Calculated properties

According to PET-OMat-S (machine-learned potential), Ti₅Cd₂ in C2/m has a polycrystalline shear modulus in the Voigt-Reuss-Hill approximation of 43.32 GPa, a Young's modulus (Voigt–Reuss–Hill average) of 112.7 GPa, a Poisson's ratio (Voigt–Reuss–Hill average) of 0.301, a longitudinal acoustic velocity (polycrystalline average) of 5.006 km/s, a speed of sound (shear waves, polycrystal) of 2.671 km/s and a Debye temperature (elastic) of 338.1 K.
At the HSE06 hybrid DFT level, NaPrFeH₆ in P3m1 (remark: 4f levels left out) shows a theoretical band gap of 2.97 eV.
According to r2SCAN meta-GGA, BaMg₄Au₂ in P4₂/mnm has a first-neighbor distance r(Mg–Au) of 2.84 Å and a first-neighbor distance r(Ba–Au) of 3.41 Å.
At the r2SCAN meta-GGA level, Ti₆Sb₂S in P6̄2m shows a titanium 3d density of states at the Fermi energy per eV per titanium atom of 1.19, an antimony 5s density of states at the Fermi energy per eV per antimony atom of 0.016, an antimony 5p density of states at the Fermi energy per eV per antimony atom of 0.12 and a sulfur 3p density of states at the Fermi energy per eV per sulfur atom of 0.062.
According to r2SCAN meta-GGA, Ca2La3 in R-3m has a plasma energy of 2.45 eV, a square root of the mean-square Fermi velocity of 3.09 ×10⁵ m/s, an interconnect figure of merit ρλ of 26.8 ×10⁻¹⁶ Ω m², a minimum plasma frequency of 2.37 eV, an ω_p,max of 2.60 eV and a resistivity × MFP along the best axis of 25.0 ×10⁻¹⁶ Ω m².
According to PET-MAD-S 1.6+D3(BJ) (machine-learned potential), BaYS₂F in P4/mmm has a formation energy from the elements of -3.09 eV atom⁻¹.
According to r2SCAN meta-GGA, Fe₂Pd₈Pt in Immm has a net magnetization of 0.87 μB/atom.
According to r²SCAN+U, Mg(VO)₂(PO₄)₂ in P2₁/c (remark: without LO-TO splitting) has a highest optical phonon frequency at Γ of 1158 cm^-1.
At the r²SCAN+rVV10 level, Ba2MnSe4 in Pnma shows a density of electronic states at ε_F of 0.28 per eV per atom.
At the rVV10 level, an ultrathin sheet of PtSnNb₂S₈ in Pm (2 layers) shows a cleavage energy of 0.46 J/m².
At the r²SCAN+SOC level, Mn₅Pd₆Ge in C2/m shows a hardness parameter κ of 0.90, a theoretical limit of the magnetic energy product (BH)_max of 15 kJ/m³ and a spin-only saturation magnetization μ₀M_s of 0.28 T.
At the DFT (PBEsol) level, Co₃PdNi₂ in P6̄m2 shows a net magnetization of 1.17 μB/atom.